Simulation summary

VGa₂F₄ [I4/mmm, no. 139]
functional: MACE-MPA-0 (machine-learned potential)
unit cell volume: 251.0 Å³
number of atoms in the cell: 14

GdPtGe [Pnma, no. 62]
functional: PBE+U
unit cell volume (12 atoms): 242.3 Å³

Cd₅Ir₆Al [Immm, no. 71]
functional: DFT-PBEsol
unit cell volume (Z = 2): 378.4 Å³

Sr₂IrCu [R3m, no. 160]
functional: DFT (LDA)
unit cell volume (hexagonal axes, 12 atoms): 346.8 Å³

germanium monotelluride [Pmmn, no. 59]
functional: r2SCAN+rVV10
unit cell volume: 106.8 Å³
number of formula units Z: 2

Al2Ga2As3Sb [Pmm2]
functional: GFN1-xTB (tight binding)
unit cell volume (8 atoms): 191.1 Å³
volume per atom: 23.88 Å³

YCoAg [Cmcm]
functional: DFT-r2SCAN
unit cell volume: 235.8 Å³
number of atoms in the cell: 12
volume per atom: 19.65 Å³

Sr₂CaPdAl₃Ge₂ [Amm2, no. 38]
functional: DFT-HSE06
unit cell volume (18 atoms): 399.3 Å³

SnSeS [P1, no. 1]
functional: PET-OMAD-S+D3(BJ) (machine-learned potential)
unit cell volume (Z = 3): 200.9 Å³

MgCrC2O6 [C2/c]
functional: r2SCAN+U+rVV10
unit cell volume: 885.6 Å³
number of formula units Z: 8

TlCuSbTe₃ [P2₁/m, no. 11]
functional: r2SCAN+rVV10
unit cell volume: 364.2 Å³
number of formula units Z: 2
volume per atom: 30.35 Å³

Sr₂CrAs₂O₉ [P2₁/m, no. 11]
functional: PBE+U
unit cell volume: 403.2 Å³
number of formula units Z: 2
volume per atom: 14.40 Å³

cubic spinel germanium(IV) nitride
functional: DFT-PBE
unit cell volume (56 atoms): 574.3 Å³

K₆NaCaSc(CN₂)₆ [R3m, no. 160]
functional: DFT-r2SCAN
unit cell volume (hexagonal axes, 81 atoms): 1251 Å³

V₂Si [I4/mcm, no. 140]
functional: DFT (LDA)
unit cell volume (12 atoms): 152.0 Å³

hexagonal diamond Si [P63/mmc]
functional: GFN1-xTB (tight binding)
unit cell volume: 88.11 Å³
number of atoms in the cell: 4

spinel cobalt orthotitanate [Fd3̄m, no. 227]
functional: DFT-HSE06
unit cell volume: 598.1 Å³
number of formula units Z: 8

cubic strontium stannate [Pm3̄m, no. 221]
functional: SevenNet-0 (machine-learned potential)
unit cell volume: 69.57 Å³
number of atoms in the cell: 5

ordered Mg₀.₂₅Cd₀.₂₅Zn₀.₅Se [I4̄2m, no. 121]
functional: DFT-HSE06
unit cell volume: 405.3 Å³
number of atoms in the cell: 16

zinc-blende GaN [F-43m]
functional: SevenNet-0 (machine-learned potential)
unit cell volume: 93.93 Å³
number of atoms in the cell: 8

Ca₅OS₄ [I4/mmm, no. 139]
functional: DFT-PBEsol
unit cell volume (20 atoms): 417.4 Å³

Y₃Mg₂Pd₄ [C2/m, no. 12]
functional: DFT-r2SCAN
unit cell volume (18 atoms): 382.5 Å³
volume per atom: 21.25 Å³

Ba3ReO6 [I4/m]
functional: DFT-r2SCAN
unit cell volume: 334.9 Å³
number of atoms in the cell: 20

YSc₃Ag₄ [Im3̄m, no. 229]
functional: DFT-PBEsol
unit cell volume (16 atoms): 324.5 Å³

Mg2CdAs2 [P-4m2]
functional: DFT-PBEsol
unit cell volume: 106.5 Å³
number of formula units Z: 1

Ti3Co3SiGe2 [P-6]
functional: MACE-MPA-0 (machine-learned potential)
unit cell volume: 121.9 Å³
number of atoms in the cell: 9

KYCdSeS₂ [R3m, no. 160]
functional: r2SCAN+rVV10
unit cell volume (hexagonal axes): 477.5 Å³
number of atoms in the cell: 18

barium azide [Fddd, no. 70]
functional: optPBE-vdW
unit cell volume: 975.9 Å³
number of atoms in the cell: 56
volume per atom: 17.43 Å³

HfMoCO [P3m1, no. 156]
functional: DFT-PBEsol
unit cell volume: 44.69 Å³
number of formula units Z: 1

MgCu₂ [Fd3̄m, no. 227]
functional: DFT-PBE
unit cell volume (24 atoms): 351.6 Å³
volume per atom: 14.65 Å³

InBP2 [R3m]
functional: PW91
unit cell volume (hexagonal axes, Z = 6): 452.7 Å³

CaPtAuIn [R3m, no. 160]
functional: AM05
unit cell volume (hexagonal axes): 256.7 Å³
number of atoms in the cell: 12